First-principles data

1. ordered In$_{0.75}$Al$_{0.25}$P$_{0.75}$As$_{0.25}$ [P3m1], biaxially strained by -0.75% in the (0001) plane: DFT (PBEsol) calculated smallest direct gap 0.561 eV